C10H10O4S2 (space group P-1) (at 4 GPa) was studied in DD-r²SCANH, where its computed Eg equals 4.73 eV.